Computed values

With r2SCAN+SOC, we obtain for monoclinic HgAg₂GeTeSe₃ in Cm (remark: The undoped crystal's own electrons and holes change the coefficient by 10 μV/K or more up to 10¹⁹ per cm³ at 300 K, up to 10²⁰ at 600 K and up to 10²⁰ at 900 K, and the second set's often at heavier doping and lower temperature too. Those values, of which some even have their sign reversed, hang on the gap, and on giving electrons and holes the same relaxation time. r2SCAN usually makes a gap too narrow. HSE06 gives these bands a gap of 0.35 eV) a thermoelectric power of the undoped crystal at 300 K of -43 uV/K, a thermoelectric power of the undoped crystal at 600 K of -37 uV/K and a thermoelectric power of the undoped crystal at 900 K of -51 uV/K. Calculations on tetragonal Cu₂AgPSe₄ in I-42m with r2SCAN+SOC (remark: The undoped crystal's own electrons and holes change the coefficient by 10 μV/K or more up to 10¹⁸ per cm³ at 600 K and up to 10¹⁹ at 900 K, and the second set's often at heavier doping and lower temperature too. Those values, of which some even have their sign reversed, hang on the gap, and on giving electrons and holes the same relaxation time. r2SCAN usually makes a gap too narrow. HSE06 gives these bands a gap of 1.22 eV) yield an intrinsic a-axis thermopower at 300 K of -551 uV/K, an intrinsic a-axis thermopower at 600 K of -259 uV/K, an intrinsic a-axis thermopower at 900 K of -160 uV/K, an undoped thermopower at 300 K with ∇T along c of -538 uV/K, an undoped thermopower at 600 K with ∇T along c of -289 uV/K and an undoped thermopower at 900 K with ∇T along c of -156 uV/K. With HSE06+SOC, we obtain for monoclinic Re₂SbO₆ in C2/c an intrinsic Seebeck coefficient along the direction of highest electrical conductivity at 300 K of 2 uV/K, an intrinsic Seebeck coefficient along the direction of highest electrical conductivity at 600 K of 1 uV/K, an intrinsic Seebeck coefficient along the direction of highest electrical conductivity at 900 K of 3 uV/K, an undoped Seebeck coefficient along the second-best conducting direction at 300 K of -11 uV/K, an undoped Seebeck coefficient along the second-best conducting direction at 600 K of -16 uV/K and an undoped Seebeck coefficient along the second-best conducting direction at 900 K of -15 uV/K. Calculations on orthorhombic CoTaSi in Pnma with r2SCAN+SOC (remark: The undoped crystal's own electrons and holes change the coefficient by 10 μV/K or more up to 10²¹ per cm³ at 300 K, up to 10²¹ at 600 K and up to 10²¹ at 900 K, and the second set's often at heavier doping and lower temperature too. Those values, of which some even have their sign reversed, hang on the overlap, and on giving electrons and holes the same relaxation time. HSE06 gives these bands no gap) yield a thermoelectric power of the undoped crystal at 300 K of 8 uV/K, a thermoelectric power of the undoped crystal at 600 K of -2 uV/K and a thermoelectric power of the undoped crystal at 900 K of -8 uV/K. With r2SCAN+SOC, we obtain for hexagonal Na3Sb in P63/mmc (remark: The undoped crystal's own electrons and holes change the coefficient by 10 μV/K or more up to 10¹⁸ per cm³ at 900 K, and the second set's often at heavier doping and lower temperature too. Those values hang on the gap, and on giving electrons and holes the same relaxation time. r2SCAN usually makes a gap too narrow. HSE06 gives these bands a gap of 0.85 eV) a thermoelectric power of the undoped crystal at 600 K of -570 uV/K and a thermoelectric power of the undoped crystal at 900 K of -390 uV/K. With HSE06+SOC, we obtain for Al2SiSe in I-42d a thermoelectric power of the undoped crystal at 900 K of -288 uV/K. Calculations on orthorhombic InAsSe in Pnma with r2SCAN+SOC (remark: The undoped crystal's own electrons and holes change the coefficient by 10 μV/K or more up to 10¹⁸ per cm³ at 900 K, and the second set's often at heavier doping and lower temperature too. Those values hang on the gap, and on giving electrons and holes the same relaxation time. r2SCAN usually makes a gap too narrow. HSE06 gives these bands a gap of 1.22 eV) yield a thermoelectric power of the undoped crystal at 600 K of -470 uV/K and a thermoelectric power of the undoped crystal at 900 K of -346 uV/K. With r2SCAN+SOC, we obtain for rhombohedral arsenic triselenide in R-3m (remark: The undoped crystal's own electrons and holes change the coefficient by 10 μV/K or more up to 10¹⁸ per cm³ at 600 K and up to 10¹⁹ at 900 K, and the second set's often at heavier doping and lower temperature too. Those values, of which some even have their sign reversed, hang on the gap, and on giving electrons and holes the same relaxation time. r2SCAN usually makes a gap too narrow. HSE06 gives these bands a gap of 0.74 eV) a thermoelectric power of the undoped crystal at 300 K of -244 uV/K, a thermoelectric power of the undoped crystal at 600 K of -116 uV/K and a thermoelectric power of the undoped crystal at 900 K of -81 uV/K.